Simulation summary

At the r²SCAN+rVV10 level, BiInSn [R3m, #160] shows a ΔEf of 0.05 eV/atom.
According to GGA-PBEsol, Ag₁₂In₃Sn [P4/mmm, #123] has a ΔEf of -0.06 eV/atom.